Calculated properties

Calculations on Zn2Hg3Te5 (space group I-4m2) with PBEsol yield a density of 7.150 g/cm³, a mean distance to the nearest neighbour of 2.715 Å, a lattice constant a of 4.481 Å, a lattice constant c of 31.70 Å and a mean distance from the Zn site to its 4 nearest neighbours of 2.656 Å.